Simulation summary

Calculations on NbPd7 (I4/mmm) with r2SCAN yield a net magnetic moment of 0.00 μB per formula unit.
Calculations on KHf4Si6Te2 (Cmmm) with r2SCAN+rVV10 yield a net magnetic moment of 0.00 μB per formula unit.
With r2SCAN+rVV10, we obtain for Zn3MoN4 (Pmn21) a net magnetic moment of 0.00 μB per formula unit.
Calculations on Ba3Al8SnTe16 (C2) with r2SCAN yield a net magnetic moment of 0.00 μB per formula unit.
Calculations on CrCo5 (Cmmm) with PBEsol (remark: doubtful; another spin order may be lower) yield a net magnetic moment of 3.57 μB per formula unit.
With r2SCAN+rVV10, we obtain for Rb2ZrAs2 (I-42d) a net magnetic moment of 0.00 μB per formula unit.
Calculations on Li2MgAs2 (P4/mbm) with r2SCAN+rVV10 yield a net magnetic moment of 0.00 μB per formula unit.
Calculations on V2OCl4 (P42/mmc) with r2SCAN+U+rVV10 yield a net magnetic moment of 0.00 μB per formula unit.
Calculations on Fe2Pt3Co (C2/m) with rev-vdW-DF2 (remark: another spin order may be lower) yield a net magnetic moment of 9.02 μB per formula unit.
With r2SCAN+rVV10, we obtain for Sr8GeBi5 (I-4) a net magnetic moment of 0.00 μB per formula unit.
Calculations on MnCoNiAs (P4/nmm) with r2SCAN yield a net magnetic moment of 5.69 μB per formula unit.
With r2SCAN+rVV10, we obtain for Th4OsBi3 (P2/c) a net magnetic moment of 0.00 μB per formula unit.
Calculations on Fe3RhN (Pm-3m) with HSEsol yield a net magnetic moment of 9.83 μB per formula unit.
Calculations on AlB2-type titanium diboride with r2SCAN yield a net magnetic moment of 0.00 μB per formula unit.
Calculations on LiNd3SiS7 (P63) with r2SCAN (remark: 4f moments left out) yield a net magnetic moment of 0.00 μB per formula unit.
With PBEsol, we obtain for Ba2Zr6N9 (P-31m) a net magnetic moment of 0.00 μB per formula unit.